DFT results

Crystal, Theory, Work of separation W_sep [J m⁻²], d_min (film–substrate) [Å], Φ(V₂AlC) − Φ(Au) [eV]
P6₃/mmc V₂AlC(0001) on top of Fm-3m Au(111), r²SCAN+rVV10, 4.46, 2.75, -0.396